DFT results

A S_P center in rock-salt lanthanum phosphide (in the growth that favours it most) was studied in r2SCAN+rVV10 with HSE06 band edges (remark: Its formation energy is below zero at every Fermi level, so either the crystal takes up this defect in bulk, or a competing phase that would limit it isn't listed), where its formation energy at the VBM for charge state +1 equals -0.57 eV and its formation energy at the VBM for charge state 0 equals -0.45 eV. A C_O center in t-hafnium oxide (in the growth that favours it most) was studied in r2SCAN with HSE06 band edges (remark: further charges may be stable), where its formation energy at the VBM for charge state +4 equals -9.11 eV, its formation energy at the VBM for charge state +3 equals -5.78 eV, its formation energy at the VBM for charge state +2 equals -2.19 eV, its formation energy at the VBM for charge state 0 equals 3.93 eV, its formation energy at the VBM for charge state -1 equals 7.67 eV and its formation energy at the VBM for charge state -2 equals 10.28 eV. Within r2SCAN with HSE06 band edges, Zn on W's site in ZnWN2 (space group P63/mmc) (in equilibrium with the phases into which the crystal would decompose) is found to have a formation energy at the VBM for charge state -1 of 4.41 eV and a formation energy at the VBM for charge state -2 of 4.51 eV. Within r2SCAN with HSE06 band edges, a Va_Mg center in BaAg₂MgV₂O₈ (space group #147) (in equilibrium with the phases into which the crystal would decompose) is found to have a formation energy at the VBM for charge state -2 of 5.43 eV.